First-principles data

formula & space group & system & functional & result \\
\hline
ReGe$_5$N$_6$O$_3$ & P1 & two solute atoms far from each other & r2SCAN+rVV10 & net spin moment of the cell 2 μB; largest spin moment on one atom 0.440 μB \\
Ga6AlN2As5 & Cm & - & DFT-HSE06 & calculated band gap 0.86 eV \\